Computed values

PBEsol predicts that Y2RuAl [P4/mmm] has a cell volume (Z = 1) of 84.02 Å³.
r2SCAN predicts that BaTlH [Cmcm] has a unit-cell volume of 341.9 Å³, a number of atoms in the cell of 12 and a volume per atom of 28.49 Å³.
r2SCAN+D3(BJ) gives TaSn2S6 [R-3] a unit-cell volume (hexagonal axes, Z = 3) of 610.4 Å³.
PBEsol predicts that WRu2Zn [Fm-3m] has a unit cell volume of 221.8 Å³, a number of atoms in the cell of 16 and a volume per atom of 13.86 Å³.
r2SCAN gives CdRhNiTl [F-43m] a volume of the conventional unit cell (16 atoms) of 259.3 Å³.
HSE06+D3 predicts that InSeCl [Cm] has a unit-cell volume (18 atoms) of 456.8 Å³.
r2SCAN predicts that Rb2RhF6 [P-3m1] has a volume of the conventional unit cell of 144.7 Å³ and a number of atoms in the cell of 9.
PBEsol gives Al5P2Sb3 [I-4m2] a volume of the conventional unit cell of 507.3 Å³ and a number of formula units Z of 2.
PET-OMat-S (machine-learned potential) predicts that SrRuO3 [Pnma] has a conventional cell volume of 248.8 Å³ and a number of atoms in the cell of 20.
r2SCAN predicts that Cs2TeO3 [P-3m1] has a volume of the conventional unit cell of 322.0 Å³ and a number of atoms in the cell of 12.
PBE predicts that AlB2-type NbB2 [P6/mmm] has a volume of the conventional unit cell (3 atoms) of 28.12 Å³.
r2SCAN predicts that Cr2UWO8 [P2] has a unit-cell volume (Z = 1) of 136.0 Å³.
PBEsol predicts that NbMoB2 [Amm2] has a conventional cell volume of 85.28 Å³ and a number of formula units Z of 2.
r2SCAN gives TiSn2 [Fddd] a conventional cell volume of 1076 Å³ and a number of atoms in the cell of 48.
HSE06 gives BaPbCr2O8 [I-4] a unit cell volume of 359.2 Å³ and a number of formula units Z of 2.
rVV10 predicts that InSbS2Se [P21/m] has a unit cell volume of 272.6 Å³ and a number of atoms in the cell of 10.
LDA predicts that Ba5Sb2OTe [P4/mmm] has a unit cell volume of 323.8 Å³, a number of formula units Z of 1 and a volume per atom of 35.98 Å³.
r2SCAN gives LaMgZn2 [P63/mmc] a unit cell volume (Z = 2) of 179.7 Å³ and a volume per atom of 22.46 Å³.
r2SCAN predicts that Pt2AgGa [P4/mmm] has a unit cell volume of 61.56 Å³ and a number of formula units Z of 1.
PET-OMAD-S (machine-learned potential) predicts that CdGeN2 [P3m1] has a unit cell volume (4 atoms) of 53.49 Å³ and a volume per atom of 13.37 Å³.
HSE06 predicts that LaPtNbO6 [P-1] has a unit cell volume of 907.2 Å³, a number of atoms in the cell of 72 and a volume per atom of 12.60 Å³.
LDA gives ZnTe [F-43m] a unit cell volume (8 atoms) of 218.7 Å³.
MACE-MPA-0 (machine-learned potential) predicts that Sc3AlC [Cmmm] has a volume of the conventional unit cell (20 atoms) of 363.5 Å³.
SevenNet-l3i5 (machine-learned potential) predicts that RuIr [P4/mmm] has a volume of the conventional unit cell of 28.59 Å³, a number of atoms in the cell of 2 and a volume per atom of 14.29 Å³.
PET-OMat-S (machine-learned potential) predicts that TaCo3 [P63/mmc] has a unit cell volume (Z = 2) of 96.02 Å³.
PBE gives NbN [P63mc] a unit cell volume (Z = 2) of 52.96 Å³.
PBEsol+D3(BJ) gives zinc-blende SnC [F-43m] a unit cell volume of 128.1 Å³ and a number of formula units Z of 4.
r2SCAN predicts that Ca4O3 [P4/mmm] has a cell volume (Z = 1) of 116.1 Å³.
r2SCAN gives Sr2P2Se6 [P21/c] a volume of the unit cell (20 atoms) of 548.4 Å³.
r2SCAN predicts that Na2VPN4 [I-4] has a conventional cell volume (16 atoms) of 197.8 Å³ and a volume per atom of 12.36 Å³.
HSE06 gives Mo2WB6 [R-3m] a unit cell volume (hexagonal axes) of 234.1 Å³ and a number of atoms in the cell of 27.
MACE-MPA-0 (machine-learned potential) predicts that PdNiSi2 [Pmn21] has a unit-cell volume (Z = 2) of 107.9 Å³.